Computed values

Task: estimate the r2SCAN+U+rVV10 result for VO(HPO4)·4H2O (P-1).
Answer: O 2p orbital occupancy per atom 5.0 and normalized first moment of the occupied O 2p projected density of states about the VBM -4.75 eV

Task: estimate the r2SCAN+rVV10 result for C12H8F2N2 (P2_1/c).
Answer: F 2p orbital occupancy per atom 5.2 and normalized first moment of the occupied F 2p projected density of states about the VBM -6.23 eV

Task: estimate the r2SCAN+rVV10 result for Ca2BiS (R-3m).
Answer: Bi 6s orbital occupancy per atom 1.9, Bi 6s-band center vs. EF (occupied states) -10.56 eV, Bi 6p orbital occupancy per atom 4.4, Bi 6p-band center vs. EF (occupied states) -1.90 eV, S 3p orbital occupancy per atom 5.4 and S 3p-band center vs. EF (occupied states) -4.01 eV

Q: What does r2SCAN give for ScRhCuAl (F-43m)?
A: The Sc 3d orbital occupancy per atom is 1.9, the Sc 3d-band center vs. EF (occupied states) is -2.59 eV, the Rh 4d orbital occupancy per atom is 8.5, the Rh 4d-band center vs. EF (occupied states) is -2.77 eV, the Cu 3d orbital occupancy per atom is 9.7 and the Cu 3d-band center vs. EF (occupied states) is -3.55 eV.

Task: estimate the r2SCAN result for AgUO2(AsO4) (P-1).
Answer: Ag 4d orbital occupancy per atom 9.9, normalized first moment of the occupied Ag 4d projected density of states about the VBM -1.05 eV, U 6d orbital occupancy per atom 1.7, normalized first moment of the occupied U 6d projected density of states about the VBM -4.09 eV, U 5f orbital occupancy per atom 2.6 and normalized first moment of the occupied U 5f projected density of states about the VBM -2.45 eV

Task: estimate the r2SCAN+U result for Cs2NaMoF6 (Fm-3m).
Answer: Cs 5p orbital occupancy per atom 5.9, normalized first moment of the occupied Cs 5p projected density of states about the VBM -6.91 eV, Mo 4d orbital occupancy per atom 3.9, normalized first moment of the occupied Mo 4d projected density of states about the VBM -2.34 eV, F 2p orbital occupancy per atom 5.7 and normalized first moment of the occupied F 2p projected density of states about the VBM -3.86 eV

Task: estimate the r2SCAN result for AgGa3(BO3)4 (R32).
Answer: B 2p orbital occupancy per atom 1.0, B 2p-band center vs. EF (occupied states) -4.63 eV, O 2p orbital occupancy per atom 4.9 and O 2p-band center vs. EF (occupied states) -3.02 eV

Task: estimate the r2SCAN result for Ni7Pd (P-6m2).
Answer: Ni 3d orbital occupancy per atom 8.8, Ni 3d-band center vs. EF (occupied states) -2.22 eV, Pd 4d orbital occupancy per atom 9.3 and Pd 4d-band center vs. EF (occupied states) -3.93 eV

Task: estimate the r2SCAN result for YPdF7 (P2_1/c).
Answer: Y 4d orbital occupancy per atom 0.9, normalized first moment of the occupied Y 4d projected density of states about the VBM -3.16 eV, Pd 4d orbital occupancy per atom 7.5, normalized first moment of the occupied Pd 4d projected density of states about the VBM -3.41 eV, F 2p orbital occupancy per atom 5.5 and normalized first moment of the occupied F 2p projected density of states about the VBM -2.53 eV

Task: estimate the r2SCAN result for LaIrP (I4_1md).
Answer: La 5d orbital occupancy per atom 2.1, La 5d-band center vs. EF (occupied states) -2.99 eV, La 4f orbital occupancy per atom 0.2, La 4f-band center vs. EF (occupied states) -1.93 eV, Ir 5d orbital occupancy per atom 8.1 and Ir 5d-band center vs. EF (occupied states) -2.74 eV

Q: What does r2SCAN+U give for Rb3Li2VF9 (C2/m)?
A: The Rb 4p orbital occupancy per atom is 6.0, the normalized first moment of the occupied Rb 4p projected density of states about the VBM is -8.46 eV, the V 3d orbital occupancy per atom is 2.7, the normalized first moment of the occupied V 3d projected density of states about the VBM is -4.16 eV, the F 2p orbital occupancy per atom is 5.7 and the normalized first moment of the occupied F 2p projected density of states about the VBM is -3.25 eV.

Task: estimate the r2SCAN result for Ag3BiS3 (R-3).
Answer: Ag 4d orbital occupancy per atom 9.8, normalized first moment of the occupied Ag 4d projected density of states about the VBM -3.45 eV, Bi 6s orbital occupancy per atom 2.0, normalized first moment of the occupied Bi 6s projected density of states about the VBM -10.32 eV, Bi 6p orbital occupancy per atom 2.1 and S 3p orbital occupancy per atom 4.9

Task: estimate the r2SCAN result for LaP6N12H4 (Aem2).
Answer: La 5d orbital occupancy per atom 1.5, normalized first moment of the occupied La 5d projected density of states about the VBM -3.88 eV, La 4f orbital occupancy per atom 0.2, normalized first moment of the occupied La 4f projected density of states about the VBM -2.94 eV, P 3p orbital occupancy per atom 1.1 and normalized first moment of the occupied P 3p projected density of states about the VBM -10.17 eV

Q: What does r2SCAN give for Hf4CoGa (P4/mcc)?
A: The Ga 4p orbital occupancy per atom is 2.5 and the Ga 4p-band center vs. EF (occupied states) is -2.49 eV.

Task: estimate the r2SCAN+U result for EuPuF6 (R-3m).
Answer: Pu 5f orbital occupancy per atom 4.9, Pu 5f-band center vs. EF (occupied states) -1.89 eV, F 2p orbital occupancy per atom 5.5 and F 2p-band center vs. EF (occupied states) -5.27 eV

Q: What does r2SCAN give for Zr2RhAs (Amm2)?
A: The As 4p orbital occupancy per atom is 3.8 and the As 4p-band center vs. EF (occupied states) is -4.34 eV.

Q: What does r2SCAN+rVV10 give for CsTlGeOSe2 (C2/m)?
A: The Cs 5p orbital occupancy per atom is 5.9, the normalized first moment of the occupied Cs 5p projected density of states about the VBM is -7.90 eV, the Tl 6s orbital occupancy per atom is 1.9, the normalized first moment of the occupied Tl 6s projected density of states about the VBM is -4.18 eV, the Tl 6p orbital occupancy per atom is 0.9 and the normalized first moment of the occupied Tl 6p projected density of states about the VBM is -1.67 eV.

Q: What does r2SCAN give for LaRh3Ge2 (Imma)?
A: The Ge 4s orbital occupancy per atom is 1.3, the Ge 4s-band center vs. EF (occupied states) is -9.68 eV, the Ge 4p orbital occupancy per atom is 2.7 and the Ge 4p-band center vs. EF (occupied states) is -4.00 eV.

Q: What does r2SCAN+rVV10 give for Cs2BaSn2Se4 (C2/m)?
A: The Sn 5p orbital occupancy per atom is 2.1, the Se 4p orbital occupancy per atom is 4.9 and the normalized first moment of the occupied Se 4p projected density of states about the VBM is -2.20 eV.

Task: estimate the r2SCAN+U+rVV10 result for V(OH)Cl (R3m).
Answer: Cl 3p orbital occupancy per atom 5.5 and normalized first moment of the occupied Cl 3p projected density of states about the VBM -4.62 eV

Task: estimate the r2SCAN+rVV10 result for germanium(IV) bromide (P2_1/c).
Answer: Ge 4s orbital occupancy per atom 1.2, normalized first moment of the occupied Ge 4s projected density of states about the VBM -9.28 eV, Ge 4p orbital occupancy per atom 2.1, Br 4p orbital occupancy per atom 5.2 and normalized first moment of the occupied Br 4p projected density of states about the VBM -1.33 eV

Task: estimate the r2SCAN result for SrLa3Ni (Pm-3m).
Answer: La 5d orbital occupancy per atom 2.3, La 5d-band center vs. EF (occupied states) -1.23 eV, La 4f orbital occupancy per atom 0.1, La 4f-band center vs. EF (occupied states) -1.27 eV, Ni 3d orbital occupancy per atom 8.8 and Ni 3d-band center vs. EF (occupied states) -2.38 eV

Task: estimate the r2SCAN result for Ra2AcNbO6 (C2/m).
Answer: Ac 6d orbital occupancy per atom 1.3, normalized first moment of the occupied Ac 6d projected density of states about the VBM -2.39 eV, Ac 5f orbital occupancy per atom 0.6, normalized first moment of the occupied Ac 5f projected density of states about the VBM -1.92 eV, Nb 4d orbital occupancy per atom 2.6 and normalized first moment of the occupied Nb 4d projected density of states about the VBM -3.00 eV

Q: What does r2SCAN give for AcRuO4Cl (C2/m)?
A: The Cl 3p orbital occupancy per atom is 5.4, the normalized first moment of the occupied Cl 3p projected density of states about the VBM is -1.85 eV, the O 2p orbital occupancy per atom is 4.6 and the normalized first moment of the occupied O 2p projected density of states about the VBM is -3.85 eV.